Simulation summary

Crystal; Space group; Case; Theory; Theoretical band gap [eV]
trigonal lanthanum hafnium nickel germanide LaHfNi2Ge2; P-3m1; -; HSE06 hybrid DFT; 0.0
monoclinic hafnium carbodiimide; P21/c; -; DD-r2SCANH with spin-orbit coupling; 3.4
orthorhombic MgHf2Ti2 intermetallic; Cmmm; -; r2SCAN meta-GGA; 0.0
monoclinic La8P4Se2S; C2/m; -; HSE06 hybrid DFT; 0.0
tetragonal GdIr2Ga2 intermetallic; I4/mmm; -; HSE06 hybrid DFT; 0.0
monoclinic lithium chromium titanium sulfide Li2Cr2TiS6; C2/m; -; HSE06 hybrid DFT; 1.7
La0.75Y0.25VO4; I41/amd; random alloy; HSE06 hybrid DFT; 4.5
rhombohedral Ga2Se2Te; R-3m; (0001)-plane biaxial strain: +1%; HSE06 hybrid DFT; 0.0